* ordered PbSe₀.₇₅Te₀.₂₅ (P2₁/m): PET-OMat-S (machine-learned potential) volume of the conventional unit cell 501.5 Å³, number of atoms in the cell 16
* Ga3SbN3As (P3m1): SCAN+rVV10 volume of the conventional unit cell (8 atoms) 116.9 Å³
* Sr₂CuGe (Amm2): GGA-PBEsol volume of the conventional unit cell 221.6 Å³, number of formula units Z 2, volume per atom 27.70 Å³
* HgZnSeTe (Cc): r²SCAN volume of the conventional unit cell 459.7 Å³, number of formula units Z 4